Calculated properties

Crystal & Symmetry & Case & Method & Remark & Result \\
\hline
CaInBr3 & Cmcm & - & perturbation theory (r²SCAN) & - & optical dielectric constant (AMSET input) 3.9 \\
V₁₁Ti₂Ga₁₁O₄₈ & P1 & - & r2SCAN meta-GGA & - & Young's modulus (Y) 211 GPa \\
zinc germanium phosphide & I4̄2d & in the unit cell of ZnGeAs₂ & DFT-LDA & - & softest optical mode frequency at q = 0 (negative if unstable) 101.5 cm^-1 \\
AlGaPSb & P3m1 & - & PET-OMAD-S (machine-learned potential) & - & GH 29.83 GPa; modulus of elasticity (Hill average) 76.82 GPa; elastic constant C11 97.64 GPa; elastic constant C12 43.69 GPa; elastic constant C13 32.32 GPa; elastic constant C33 132.3 GPa \\
Zn₄Au₂Hf₃ & C2/m & - & r2SCAN meta-GGA & - & Hf 5d orbital occupancy per atom 3.5; occupied Hf 5d band centre relative to EF -2.36 eV; Au 5d orbital occupancy per atom 9.5; occupied Au 5d band centre relative to EF -5.43 eV; Zn 3d orbital occupancy per atom 9.9; occupied Zn 3d band centre relative to EF -7.53 eV \\
Al₅As₂P₃ & R3m & - & r2SCAN meta-GGA & - & softest optical mode frequency at q = 0 (negative if unstable) 64.31 cm^-1 \\
Cd₆SnS₃Se₄ & R3m & - & DFT (PBEsol) & - & formation energy from the elements -0.49 eV per atom \\
Sn₂CuAs₃(010) & Cc & - & r2SCAN meta-GGA & - & E_surf 0.64 J m-2 \\
Hg2Zn3SSe4 & R3m & - & r2SCAN meta-GGA & - & electron effective mass m* 0.06 m_0 \\
La3Ag4Sn4 & Immm & - & r2SCAN meta-GGA & - & D(EF) 0.25 per eV per atom \\
UBa₂Na₂O₂S₄ & P1̄ & N incorporated on the O sublattice & r²SCAN with HSE06 band edges & further charges may be stable & number of unpaired electrons in the 0 charge state 1; number of unpaired electrons in the -1 charge state 0.00 \\
trigonal CaMg₂As₂(101̄1)/B1 LiH(100) heterojunction & - & - & r²SCAN+rVV10 with HSE06 band edges & - & hole barrier from CaMg₂As₂ into LiH 1.65 eV; electron barrier from LiH into CaMg₂As₂ -0.472 eV \\